Calculated properties

compound & space group & method & remark & result \\
\hline
trigonal titania & P3_121 & SevenNet-l3i5 (machine-learned potential) & - & unit cell volume 181.9 Å³; number of atoms in the cell 9 \\
hexagonal Pd3Nb & P6_3/mmc & r²SCAN & - & cell volume 122.4 Å³; number of formula units Z 2; volume per atom 15.30 Å³ \\
trigonal ordered Mo0.5W0.5SSe & P3m1 & DFT-LDA & - & unit cell volume (6 atoms) 109.1 Å³; volume per atom 18.18 Å³ \\
tetragonal GaNaGeO4 & I-4 & r²SCAN & - & unit cell volume (Z = 2) 199.2 Å³; volume per atom 14.23 Å³ \\
cubic MgSrCs2Br6 & Fm-3m & r²SCAN+rVV10 & - & unit cell volume (40 atoms) 1410 Å³ \\
Ba2TiMoO6 & Fm-3m & CHGNet 0.3.0 (machine-learned potential) & - & conventional cell volume (40 atoms) 547.4 Å³; volume per atom 13.69 Å³ \\
antifluorite potassium chloroplatinate & - & r²SCAN & - & unit cell volume 941.4 Å³; number of atoms in the cell 36; volume per atom 26.15 Å³ \\
tetragonal Pt3IrW2V2 & I-4m2 & r²SCAN & - & unit cell volume (16 atoms) 232.2 Å³; volume per atom 14.51 Å³ \\
hexagonal VWN2 & P-6m2 & GGA-PBE & - & unit cell volume 38.37 Å³; number of atoms in the cell 4 \\
monoclinic Rh4GeSb3 & Pm & r²SCAN & - & unit cell volume (Z = 1) 142.1 Å³ \\
monoclinic Al5NAs3Sb & Cm & SevenNet-l3i5 (machine-learned potential) & - & volume of the conventional unit cell (20 atoms) 428.0 Å³; volume per atom 21.40 Å³ \\
tetragonal Ni2Ru5FeCo8 & I-42m & r²SCAN & doubtful & cell volume (Z = 2) 385.0 Å³ \\
rhombohedral perovskite CuLaO3 & - & MACE-MPA-0 (machine-learned potential) & - & unit cell volume (hexagonal axes, Z = 6) 355.1 Å³; volume per atom 11.84 Å³ \\
Ti & Im-3m & r²SCAN & - & cell volume V 34.42 Å³; number of atoms in the cell 2 \\
trigonal ZnCuLuAs2 & P3m1 & GGA-PBEsol & - & unit cell volume (5 atoms) 92.24 Å³ \\
tetragonal ordered Sn0.5Si0.5O2 & P-42_1m & r²SCAN+rVV10 & - & cell volume 117.0 Å³; number of atoms in the cell 12 \\
monoclinic Os2S5 & C2/m & MACE-MPA-0 (machine-learned potential) & - & cell volume 285.4 Å³; number of atoms in the cell 14 \\
tetragonal Pt6FeMn & P4/mmm & PET-OMat-S (machine-learned potential) & - & unit cell volume 120.2 Å³; number of formula units Z 1; volume per atom 15.02 Å³ \\
rhombohedral Lu2SbAs & R-3m & HSE & - & unit-cell volume (hexagonal axes) 307.3 Å³; number of formula units Z 3 \\
rock-salt ZrN & Fm-3m & GGA-PBEsol & - & conventional cell volume (8 atoms) 94.91 Å³ \\
CuMgCoO3 & P21/m & r²SCAN+U & - & cell volume V (12 atoms) 118.8 Å³ \\
tetragonal CdAg2SiTe4 & I-4 & HSE06+D3 & - & unit cell volume 479.8 Å³; number of atoms in the cell 16 \\
monoclinic W3Mo2 & C2/m & GGA-PBEsol & - & unit cell volume 155.8 Å³; number of formula units Z 2; volume per atom 15.58 Å³ \\
monoclinic Al4LaC3N & Cm & r²SCAN & - & cell volume V (18 atoms) 224.5 Å³ \\